First-principles data

| Formula | Space group | Theory | Remark | Total magnetic moment per formula unit [μB] |
|---|---|---|---|---|
| MnPd2Ni | P4/mmm | DFT-LDA | not the ground state | 4.45 |
| Hf2N2Po | P-3m1 | DFT (PBEsol) | - | 0.00 |
| cubic LaMnO3 | - | WC | - | 3.61 |
| BaCuAs | P213 | revTPSS | - | 0.00 |
| Li6HgBi | R-3m | DFT (PBEsol) | - | 0.00 |
| Co5Pb | Cmmm | BEEF-vdW | another spin order may be lower | 7.09 |
| CaFeF4 | I4/mcm | rSCAN | other calculations of this phase find no net moment | 4.00 |
| NaFe2As2 | I4/mmm | r2SCAN meta-GGA | - | 0.00 |
| Na5P3O10 | C2/c | r2SCAN meta-GGA | - | 0.00 |
| La2OSe2 | P2_1/c | HSE06 hybrid DFT | - | 0.00 |
| BaRhSb2 | Cmcm | r2SCAN+rVV10 | - | 0.00 |
| B20 MnSi | P2_13 | DFT (PBEsol) | - | 0.97 |
| YInN2 | R3m | r2SCAN meta-GGA | the magnetic order is undecided | 0.0 |
| Ga2(SeO4)3 | R-3 | r2SCAN meta-GGA | - | 0.00 |
| CuGaSnS4 | I-4 | r2SCAN+rVV10 | - | 0.00 |
| TiSeS | P21/m | r2SCAN+D4 | - | 0.00 |